Calculated properties

1. TiAuInGa (Pmmm): DFT (r2SCAN) volume of the unit cell (Z = 1) 70.31 Å³
2. WNb2Al9 (Fmmm): DFT-PBEsol conventional cell volume 737.1 Å³, number of formula units Z 4
3. YPt3Al2 (P63/mmc): DFT (r2SCAN) volume of the conventional unit cell (Z = 2) 205.1 Å³
4. Li3AsSe3S (Cm): DFT-PBEsol unit-cell volume (Z = 2) 358.3 Å³
5. SnPO3F (P21/c): r²SCAN+rVV10 volume of the unit cell 347.3 Å³, number of formula units Z 4
6. fluorite-type PbF2: rSCAN cell volume V (Z = 4) 204.4 Å³
7. Sc2S (P4/nmm): DFT-PBEsol volume of the conventional unit cell 120.0 Å³, number of formula units Z 2
8. Sb2Se2Te (Cm): r²SCAN+D3(BJ) conventional cell volume (10 atoms) 288.3 Å³